Simulation summary

[r2SCAN+rVV10 shifted to the HSE06 gap] As1 K2 Te2 (No. 62): refractive index na at 589 nm = 2.44, RI at 589 nm (along b) = 3.14, nc(589 nm) = 2.58
[r2SCAN shifted to the HSE06 gap] Ag2 S2 Se1 Te1 (No. 9): refractive index at 14° from [001] at a wavelength of 589 nm = 3.48, refractive index n at 10° from [100] (λ = 589 nm) = 3.65, RI at 589 nm (along b) = 3.71
[r2SCAN+rVV10 shifted to the HSE06 gap] C15H13BrO4 (P-1): refractive index n at 31° from [010] (λ = 589 nm) = 1.63, refractive index n at 31° from [100] (λ = 589 nm) = 1.77, refractive index at 43° from [001] at a wavelength of 589 nm = 1.91
[r2SCAN shifted to the HSE06 gap] O4 Rb2 Sn1 Sr1 (No. 82): no(589 nm) = 1.72, nc(589 nm) = 1.70
[r2SCAN+rVV10 shifted to the HSE06 gap] Cd1 Cl6 K1 Ru1 (No. 149): no(589 nm) = 2.02, nc(589 nm) = 1.82
[r2SCAN+rVV10 shifted to the HSE06 gap] Cl1 Cu1 I1 O2 Sr2 (No. 107): no(589 nm) = 2.43, nc(589 nm) = 1.96
[r2SCAN+U shifted to the HSE06 gap] Br2 I4 Na1 U1 (No. 5): RI at 589 nm (along b) = 2.54, refractive index at 46° from [001] at a wavelength of 589 nm = 2.66, refractive index n at 24° from [100] (λ = 589 nm) = 2.84
[r2SCAN+U shifted to the HSE06 gap] Cr1 F4 K1 (No. 63): refractive index na at 589 nm = 1.46, RI at 589 nm (along b) = 1.50, nc(589 nm) = 1.47
[r2SCAN shifted to the HSE06 gap] Mn1 Na3 Se6 Ti2 (No. 2): refractive index n at 29° from [100] (λ = 589 nm) = 2.26, refractive index at 16° from [001] at a wavelength of 589 nm = 2.64, refractive index n at 59° from [010] (λ = 589 nm) = 3.41
[r2SCAN shifted to the HSE06 gap] Ba1 O3 (No. 41): refractive index na at 589 nm = 1.70, RI at 589 nm (along b) = 1.80, nc(589 nm) = 1.70
[r2SCAN+rVV10 shifted to the HSE06 gap] BaCeAg2Br8 (P-1): refractive index n at 57° from [100] (λ = 589 nm) = 1.56, refractive index n at 21° from [010] (λ = 589 nm) = 2.06, refractive index n at 42° from [100] (λ = 589 nm) = 2.23
[r2SCAN shifted to the HSE06 gap] RbNaCa2Nb4O13 (P4/mmm): no(589 nm) = 2.10, nc(589 nm) = 2.14
[r2SCAN shifted to the HSE06 gap] Eu7Cl2F12 (P-6): no(589 nm) = 1.76, nc(589 nm) = 1.77
[r2SCAN shifted to the HSE06 gap + SOC] Cs4Hg2PbSn (Amm2): refractive index na at 589 nm = 3.23, RI at 589 nm (along b) = 2.52, nc(589 nm) = 3.86
[r2SCAN shifted to the HSE06 gap] RbLiHfF6 (P-31c): no(589 nm) = 1.42, nc(589 nm) = 1.41
[r2SCAN shifted to the HSE06 gap] O4 P1 Sc1 (No. 181): no(589 nm) = 1.55, nc(589 nm) = 1.56
[r2SCAN+rVV10 shifted to the HSE06 gap] In2 K2 Te3 (No. 12): refractive index na at 589 nm = 2.96, RI at 589 nm (along b) = 2.96, RI (λ = 589 nm, ⊥ ab plane) = 3.00
[r2SCAN shifted to the HSE06 gap + SOC] RbKCdPb (Ama2): refractive index na at 589 nm = 3.39, RI at 589 nm (along b) = 3.62, nc(589 nm) = 2.23
[r2SCAN+rVV10 shifted to the HSE06 gap] Br1 Cl4 Cu1 (No. 15): refractive index n at 27° from [100] (λ = 589 nm) = 1.24, RI at 589 nm (along b) = 1.71, refractive index at 33° from [001] at a wavelength of 589 nm = 2.63
[r2SCAN+rVV10 shifted to the HSE06 gap] C8H8Cl2CuNO2 (No. 2): refractive index at 31° from [001] at a wavelength of 589 nm = 1.79, refractive index n at 29° from [010] (λ = 589 nm) = 1.87, refractive index n at 50° from [100] (λ = 589 nm) = 2.18
[r2SCAN+rVV10 shifted to the HSE06 gap] Pt2 S3 Tl1 (No. 166): no(589 nm) = 5.33, nc(589 nm) = 4.55
[r2SCAN shifted to the HSE06 gap] KNaOsO4 (I-4): no(589 nm) = 1.98, nc(589 nm) = 1.67
[r2SCAN shifted to the HSE06 gap] Mg1 O3 Se1 (No. 62): refractive index na at 589 nm = 1.64, RI at 589 nm (along b) = 1.84, nc(589 nm) = 1.83
[r2SCAN+U shifted to the HSE06 gap] Ba1 F8 Mn2 Zn1 (No. 10): refractive index n at 32° from [100] (λ = 589 nm) = 1.51, refractive index at 34° from [001] at a wavelength of 589 nm = 1.52, RI at 589 nm (along b) = 1.54